We ran SevenNet-0 (machine-learned potential) on Mg2Sc6BO (Fm-3m, no. 225) and found that its lowest zone-centre optic mode frequency (negative when imaginary) is 90.36 1/cm.